Calculated properties

La2GaNiB2N2 in P-4m2 by hybrid DFT (HSE06) → cell volume per atom 13.6 Å3/atom
Ni2RhS4 in P-1 by DFT (r2SCAN) → shear modulus G 54.4 GPa, Young modulus 139 GPa, Poisson ratio 0.28, D_calc 5.40 g/cm^3, B 97.5 GPa, universal anisotropy 0.75